CaCu2Zn5 (space group Immm) by DFT (r2SCAN) -> permittivity at 633 nm (ε1) -22, permittivity at 633 nm (ε2) 11
La3Si5 (space group P-62c) by DFT (r2SCAN) -> permittivity at 633 nm (ε1) 2.5, permittivity at 633 nm (ε2) 21
Pd5In2Bi (space group I4/mmm) by DFT (r2SCAN) -> permittivity at 633 nm (ε1) -7.6, permittivity at 633 nm (ε2) 13
PtSn4 (space group P4/nbm) by DFT (r2SCAN) -> permittivity at 633 nm (ε1) -15, permittivity at 633 nm (ε2) 33